DFT results

At the rev-vdW-DF2 level, monoclinic SbAlBr6 [#12] shows a volume of the conventional unit cell (Z = 4) of 1082 Å³ and a volume per atom of 33.83 Å³.

According to MACE-MPA-0 (machine-learned potential), monteponite (CdO) has a cell volume (8 atoms) of 108.8 Å³.

At the DFT-PBEsol level, NiSn [P213] shows a conventional cell volume (Z = 4) of 126.8 Å³.

According to PBE+D3(BJ), ScSbSe2Te [R3m] has a volume of the conventional unit cell (hexagonal axes) of 399.0 Å³ and a number of atoms in the cell of 15.

At the MACE-MPA-0 (machine-learned potential) level, hexagonal W2Mo3N5 [#187] shows a cell volume of 99.01 Å³ and a number of formula units Z of 1.

According to DFT-r2SCAN, rhombohedral Pd6BiSe [#166] has a cell volume (hexagonal axes, Z = 3) of 397.4 Å³.

According to DFT-r2SCAN, orthorhombic As2O3 [#43] has a unit cell volume (40 atoms) of 744.9 Å³.

At the DFT-PBEsol level, In3Al4Sb7 [R3m] shows a cell volume (hexagonal axes, Z = 3) of 1319 Å³.

At the DFT-r2SCAN level, Hf3BN2 [Immm] shows a cell volume (12 atoms) of 148.1 Å³.

At the MACE-MPA-0 (machine-learned potential) level, orthorhombic In3AsSb2 [#44] shows a volume of the conventional unit cell of 407.3 Å³ and a number of atoms in the cell of 12.

At the rVV10 level, triclinic Mo4Se5STe2 [#1] shows a conventional cell volume of 267.9 Å³ and a number of formula units Z of 1.

According to DFT-r2SCAN, tetragonal Sc12AgAl3 [#123] has a unit cell volume (Z = 1) of 350.7 Å³.

At the DFT-PBE level, NbRu2Al [P4/mmm] shows a unit cell volume (4 atoms) of 59.22 Å³ and a volume per atom of 14.81 Å³.

At the DFT-PBEsol level, cubic TiNb2V [#216] shows a cell volume of 257.8 Å³ and a number of formula units Z of 4.

According to r2SCAN+U, triclinic Ag3FeF8 [#1] has a unit cell volume (Z = 1) of 197.4 Å³.

At the MACE-MPA-0 (machine-learned potential) level, trigonal PtPbCSn [#156] shows a unit cell volume (8 atoms) of 172.1 Å³ and a volume per atom of 21.51 Å³.